## VCoRuAl (F-43m)
r2SCAN + spin-orbit coupling results
cobalt orbital moment m_orb for S ∥ c: 0.040 Bohr magnetons
orbital magnetic moment of ruthenium with spins along the a axis: 0.004 Bohr magnetons

## MgZnO2 (P3m1), Li on Zn's site, in the growth that favours it most
r2SCAN with HSE06 band edges results
remark: further charges may be stable
ΔH_f (E_F = E_VBM + E_g/2): 0.78 eV